Simulation summary

compound	space group	theory	result
rhombohedral Ga7As2Sb5	R3m	PET-OMAD-S+D3(BJ) (machine-learned potential)	elastic constant C44 25.20 GPa; Poisson's ratio (Hill average) 0.278; Vickers hardness (empirical estimate) 4.352 GPa; longitudinal speed of sound in a polycrystal 4.053 km/s; transverse speed of sound in a polycrystal 2.247 km/s; elastic Debye temperature 251.8 K
orthorhombic InGa3AlN5	Imm2	r2SCAN+D4	volume 11.8 Å³/atom